r2SCAN run on Mg5NiPt6 (Immm) finished: incompressibility = 149 GPa
r2SCAN run on AgTaP2O6(P2O7) (P212121) finished: incompressibility = 36 GPa